Calculated properties

| Compound | Symmetry | Functional | Result |
|---|---|---|---|
| tetragonal CrNi₅Zn₄ | P4/mmm | r2SCAN | energy above hull 10 meV/atom; cohesive energy 3.46 eV/atom; states at Fermi level 0.47 per eV per atom; unenhanced Sommerfeld coefficient 11.0 mJ/(mol K²); density 8.68 g/cm³ |
| TiMo5 | Cmmm | r2SCAN | energy above hull 28 meV/atom; cohesive energy 5.56 eV/atom; states at Fermi level 0.55 per eV per atom; unenhanced Sommerfeld coefficient 7.80 mJ/(mol K²); density 9.36 g/cm³ |
| YScCo2Ge2 | P-3m1 | r2SCAN | energy above hull 21 meV/atom; cohesive energy 4.88 eV/atom; states at Fermi level 0.36 per eV per atom; unenhanced Sommerfeld coefficient 5.04 mJ/(mol K²); density 6.47 g/cm³ |
| SrRu4Bi12 | Im-3 | r²SCAN+rVV10 | energy above hull 56 meV/atom; cohesive energy 3.56 eV/atom; states at Fermi level 0.76 per eV per atom; unenhanced Sommerfeld coefficient 30.4 mJ/(mol K²); density 10.94 g/cm³; formation energy with spin-orbit coupling -0.032 eV/atom |
| monoclinic TlFe₃Te₃ | P2₁/m | r2SCAN | energy above hull 46 meV/atom; cohesive energy 3.40 eV/atom; states at Fermi level 0.67 per eV per atom; unenhanced Sommerfeld coefficient 11.06 mJ/(mol K²); density 7.35 g/cm³; formation energy with spin-orbit coupling -0.112 eV/atom |
| hexagonal YMg₅ | P6/mmm | r2SCAN | energy above hull 67 meV/atom; cohesive energy 2.11 eV/atom; states at Fermi level 0.52 per eV per atom; unenhanced Sommerfeld coefficient 7.38 mJ/(mol K²); density 2.33 g/cm³ |
| orthorhombic La₂Ag₅Zn₅ | Pmmm | r2SCAN | energy above hull 23 meV/atom; cohesive energy 2.72 eV/atom; states at Fermi level 0.51 per eV per atom; unenhanced Sommerfeld coefficient 14.4 mJ/(mol K²); density 8.10 g/cm³ |
| orthorhombic ordered CrAs₀.₇₅P₀.₂₅ | Pmm2 | r2SCAN | energy above hull 10 meV/atom; cohesive energy 3.68 eV/atom; states at Fermi level 0.33 per eV per atom; unenhanced Sommerfeld coefficient 1.54 mJ/(mol K²); density 5.94 g/cm³ |
| trigonal Mo₃Te₂S₄ | P3m1 | r²SCAN+rVV10 | energy above hull 84 meV/atom; cohesive energy 4.60 eV/atom; states at Fermi level 0.09 per eV per atom; unenhanced Sommerfeld coefficient 1.80 mJ/(mol K²); density 5.91 g/cm³; formation energy with spin-orbit coupling -0.675 eV/atom |
| cubic Au₂HfIn | Fm3̄m | r2SCAN | energy above hull 66 meV/atom; cohesive energy 4.34 eV/atom; states at Fermi level 0.27 per eV per atom; unenhanced Sommerfeld coefficient 2.56 mJ/(mol K²); density 14.93 g/cm³; formation energy with spin-orbit coupling -0.457 eV/atom |
| As10Te3 | R-3m | r²SCAN+rVV10 | energy above hull 42 meV/atom; cohesive energy 2.89 eV/atom; states at Fermi level 0.09 per eV per atom; unenhanced Sommerfeld coefficient 2.7 mJ/(mol K²); density 6.00 g/cm³; formation energy with spin-orbit coupling 0.040 eV/atom |
| SrPtSn | Pnma | r2SCAN | energy above hull 0.0 meV/atom; cohesive energy 4.51 eV/atom; states at Fermi level 0.39 per eV per atom; unenhanced Sommerfeld coefficient 2.76 mJ/(mol K²); density 9.11 g/cm³; formation energy with spin-orbit coupling -0.910 eV/atom |